Calculated properties

Formula; Space group; Functional; Magnetic moment [μB/formula unit]
ZnV2O9P2; Pnma, #62; r2SCAN+U; 4.00